Within r2SCAN+rVV10, C18H11F5 (space group P-1) is found to have an E_above_hull of 292 meV atom⁻¹, a cohesive energy of 5.23 eV per atom and a ρ_calc of 1.60 g/cm^3.